- CuSbOSe [R3m]: PBEsol volume of the unit cell (hexagonal axes, Z = 3) 216.8 Å³